Calculated properties

r²SCAN gives CaNi5As3 (space group #63) a net magnetic moment μ of 0.00 μB per atom.